{"compound": "cubic C4Hf3W", "space_group": "Pm-3m", "method": "PET-OMAD-S (machine-learned potential)", "compression modulus [GPa]": 256}
{"compound": "hexagonal ordered Hf0.5Zr0.5CuGa", "space_group": "P-6m2", "method": "DFT-r2SCAN", "electric field gradient Vzz at Ga [×10²¹ V/m²]": 9.22, "EFG asymmetry parameter η at the Ga site": 0.00, "Ga quadrupolar coupling magnitude [MHz]": 38.1, "maximum gallium nuclear quadrupole resonance (NQR) frequency [MHz]": 19.1}
{"compound": "Mo5CuAl2", "space_group": "P-4m2", "system": "neutral Cu vacancy, 32-atom cell, from the pure elements", "method": "DFT-HSE06", "remark": "doubtful: it includes the strain energy of another functional's geometry", "formation energy E_f [eV]": 1.46}
{"compound": "rhombohedral Cr4LaSe8", "space_group": "R-3m", "method": "DFT-r2SCAN", "remark": "without LO-TO splitting", "highest-frequency Γ mode without LO–TO splitting [cm^-1]": 268}
{"compound": "monoclinic CoRbS3Zr", "space_group": "P21/m", "method": "DFT-r2SCAN", "mean Co spin magnetic moment including the spin polarization it induces [Bohr magnetons]": 1.8}
{"compound": "tetragonal dizirconium silicide", "space_group": "I4/mcm", "method": "DFT-HSE06", "calculated bandgap [eV]": 0.00, "experiment": "band gap 0 eV (tetragonal, metallic, no gap)"}
{"compound": "rhombohedral samarium oxyfluoride", "space_group": "R-3m", "method": "DFT-r2SCAN", "shear modulus of elasticity [GPa]": 66.2, "modulus of elasticity in tension [GPa]": 172, "Poisson's ratio": 0.30, "crystal density [g/cm³]": 7.23, "inverse volume compressibility [GPa]": 141, "elastic anisotropy index Aᵁ": 0.26, "experiment": "SmOF (phase not stated): density 7.17 g/cm³"}
{"compound": "amorphous In14Ag9As5Se72", "method": "r2SCAN+rVV10", "remark": "a learned potential made the glass; this method failed its lab check; its conductivities tend to be low", "kAF (T = 600 K) [W/mK]": 0.168}
{"compound": "cubic Bi3In5O12", "space_group": "Ia-3d", "method": "DFT-r2SCAN", "formation energy per atom [eV per atom]": -1.52}
{"compound": "VCo2Pt2", "space_group": "Cmcm", "method": "r2SCAN + SOC", "magnetic anisotropy energy density [MJ/m³]": 7.14, "MCA energy [meV per magnetic atom]": 0.98, "μ₀H_a [T]": 45, "hardness parameter κ": 7.54, "upper limit of the energy product [kJ/m³]": 31, "spin magnetisation [T]": 0.40}
{"compound": "Sb3O2S2", "space_group": "C2/m", "method": "r2SCAN+rVV10", "mean imaginary part of the interband dielectric function from 800 to 2500 nm": 4.3}
{"compound": "Ca2GaGe", "space_group": "P21/m", "method": "DFT-r2SCAN", "compression modulus [GPa]": 47}
{"compound": "Fe4CoPd3B4", "space_group": "Amm2", "method": "PET-OMat-S (machine-learned potential)", "compression modulus [GPa]": 201}
{"compound": "orthorhombic HgPb3STe3", "space_group": "Amm2", "method": "DFT-PBEsol", "calculated bandgap [eV]": 0.32}
{"compound": "tetragonal BaCu2O2", "space_group": "I41/amd", "system": "substitutional Dy impurity at the Cu site, in the growth that favours it most", "method": "r2SCAN with HSE06 band edges", "remark": "further charges may be stable", "midgap formation energy [eV]": 3.06}
{"compound": "amorphous germanium-antimony-selenium-sulfur (23 at.% Ge, 29 at.% Sb, 24 at.% Se and 24 at.% S)", "method": "r2SCAN+rVV10", "remark": "a learned potential made the glass; this method failed its lab check; its conductivities tend to be low", "thermal conductivity (Allen-Feldman, 300 K) [W/mK]": 0.164, "heat diffusivity at 300 K [mm²/s]": 0.120}